Calculated properties

HPU [P-6m2] by r²SCAN => hydrogen 1s band centre (filled states only, Fermi level at zero) -4.16 eV
NH4B6PO10(OH)4·H2O [P-1] by r2SCAN+rVV10 => average atomic basin volume of nitrogen from Bader analysis 15.4 Å³, average atomic basin volume of hydrogen from Bader analysis 2.1 Å³, average atomic basin volume of boron from Bader analysis 1.4 Å³, average atomic basin volume of phosphorus from Bader analysis 2.6 Å³, average atomic basin volume of oxygen from Bader analysis 16.5 Å³